First-principles data

Q: What does r²SCAN with HSE06 band edges give for vanadium-site Si (Si_{V}) in magnesium orthovanadate (Mg3V2O8) (R-3m) (remark: further charges may be stable)?
A: The emission FWHM at 300 K for electron capture in charge state 0 is 0.55 eV.

Q: What does r²SCAN with HSE06 band edges give for a substitutional In impurity (In_{Ge}) in type-II clathrate germanium (Wyckoff position 96g (0.07, 0.07, 0.37))?
A: The emission FWHM at 300 K for electron capture in charge state 0 is 0.17 eV.

Q: What does r²SCAN with HSE06 band edges give for Ge on the Hf site (Ge_{Hf}) in HfGe2O6 (C2/c)?
A: The free-to-bound emission linewidth at 300 K (hole capture in charge state -2) is 0.72 eV.

Q: What does r²SCAN with HSE06 band edges give for O-site N (N_{O}) in LiCuO (I4/mmm)?
A: The free-to-bound emission linewidth at 300 K (hole capture in charge state -1) is 0.31 eV.

Task: estimate the r²SCAN with HSE06 band edges result for F-site S (S_{F}) in trigonal yttrium oxyfluoride (remark: further charges may be stable).
Answer: emission FWHM at 300 K for electron capture in charge state 0 0.67 eV

Task: estimate the r²SCAN with HSE06 band edges result for N-site O (O_{N}) in Ba4TiN4 (P-1) (on the 2i (0.46, 0.18, 0.13) site) (remark: further charges may be stable).
Answer: free-to-bound emission linewidth at 300 K (hole capture in charge state 0) 0.36 eV

Q: What does r²SCAN+rVV10 with HSE06 band edges give for Te-site Se (Se_{Te}) in pyrite-type magnesium ditelluride?
A: The free-to-bound emission linewidth at 300 K (hole capture in charge state -1) is 0.43 eV.

Task: estimate the r²SCAN+rVV10 with HSE06 band edges result for Ta on Ti's site in Ba2TiS4 (P21/m) (remark: further charges may be stable).
Answer: free-to-bound emission linewidth at 300 K (hole capture in charge state 0) 0.38 eV

Q: What does r²SCAN with HSE06 band edges give for O-site F (F_{O}) in 6H-Ba4Ta2O9 (P6_3/m) (site multiplicity 6, Wyckoff letter h, frac. coords 0.47 0.05 0.25)?
A: The free-to-bound emission linewidth at 300 K (hole capture in charge state 0) is 0.76 eV.

Q: What does r²SCAN+rVV10 with HSE06 band edges give for Te-site Sb (Sb_{Te}) in KNaTe (Pnma)?
A: The free-to-bound emission linewidth at 300 K (hole capture in charge state -1) is 0.35 eV.

Task: estimate the DD-RSH-CAM result for Si on the Mg site (Si_{Mg}) in low clinoenstatite magnesium metasilicate (crystallographic site 4e, x/a = 0.24, y/b = 0.01, z/c = 0.46) (remark: further charges may be stable).
Answer: free-to-bound emission linewidth at 300 K (hole capture in charge state +1) 1.07 eV

Q: What does HSE06 give for interstitial Mn (Mn_{i}) in cubic yttrium oxide?
A: The emission FWHM at 300 K for electron capture in charge state +3 is 0.88 eV.